Computed values

[r2SCAN] monoclinic K2Hg2TeO6 (No. 12): energy spacing of the two uppermost valence bands = 0.41 eV
[r2SCAN+rVV10] NaInBr4 (P212121): energy spacing of the two uppermost valence bands = 0.00 eV
[r2SCAN+rVV10] ZnGaAlTeSe3 (P1): energy spacing of the two uppermost valence bands = 0.17 eV
[r2SCAN] monoclinic Na3AsF6 (No. 14): energy spacing of the two uppermost valence bands = 0.00 eV
[r2SCAN+rVV10] KPbAlCl6 (P312): energy spacing of the two uppermost valence bands = 0.50 eV
[r2SCAN+rVV10] tetragonal C28H32ClCuN8S4 (No. 82): energy spacing of the two uppermost valence bands = 0.07 eV
[r2SCAN] Na3Li3CdCl8 (R-3m): energy spacing of the two uppermost valence bands = 0.00 eV
[r2SCAN+rVV10] orthorhombic Rb3GaP2 (No. 72): energy spacing of the two uppermost valence bands = 0.09 eV